crystal & space group & method & result \\
\hline
lithium silver chloride LiAgCl$_{2}$ & Fd-3m, cubic & r2SCAN+rVV10 & cell volume V (Z = 16) 1205 Å³ \\
Ge2SeTe & P21/m & LDA & cell volume V 187.2 Å³; number of atoms in the cell 8 \\
SnH$_{6}$S$_{2}$Cl$_{6}$ & P2$_{1}$3, cubic & r2SCAN+rVV10 & cell volume V 1068 Å³; number of formula units Z 4 \\
rubidium cadmium zirconium oxide Rb$_{2}$CdZrO$_{4}$ & I-4, tetragonal & MACE-MPA-0 (machine-learned potential) & cell volume V 339.4 Å³; number of atoms in the cell 16; volume per atom 21.21 Å³ \\
InGaPSb & P2221 & PET-OMat-S+D3(BJ) (machine-learned potential) & cell volume V 216.8 Å³; number of formula units Z 2 \\
magnesium silver tin telluride MgAg$_{2}$SnTe$_{4}$ & I-42m, tetragonal & PBEsol & cell volume V 523.1 Å³; number of formula units Z 2 \\
InCl & Cmcm & vdW-DF-cx & cell volume V 223.8 Å³; number of atoms in the cell 8 \\
tantalum thallium sulfide Ta$_{3}$Tl$_{2}$S$_{6}$ & R32, rhombohedral & PBEsol & cell volume V (hexagonal axes) 691.6 Å³; number of formula units Z 3; volume per atom 20.96 Å³ \\
HfS2 & P42/nmc & SevenNet-l3i5 (machine-learned potential) & cell volume V (Z = 2) 123.8 Å³ \\
C$_{12}$H$_{17}$AlK$_{4}$O$_{18}$ & P-1, triclinic & r2SCAN+rVV10 & cell volume V (Z = 1) 520.0 Å³ \\
nickel manganese iron telluride NiMnFeTe$_{3}$ & P2$_{1}$/m, monoclinic & r2SCAN+rVV10 & cell volume V 279.0 Å³; number of atoms in the cell 12 \\
fcc palladium & - & r2SCAN & cell volume V 59.70 Å³; number of atoms in the cell 4 \\
intermetallic BaAgAu$_{2}$Ga & I-4m2, tetragonal & HSE06 & cell volume V 242.6 Å³; number of atoms in the cell 10 \\
KLiCoO3 & Cmcm & r2SCAN+U & cell volume V 282.7 Å³; number of atoms in the cell 24 \\
elpasolite Rb2KBiF6 & - & WC & cell volume V 858.4 Å³; number of formula units Z 4 \\
intermetallic WPtNi$_{2}$Al$_{4}$ & R3m, rhombohedral & r2SCAN+rVV10 & cell volume V (hexagonal axes, Z = 3) 316.9 Å³ \\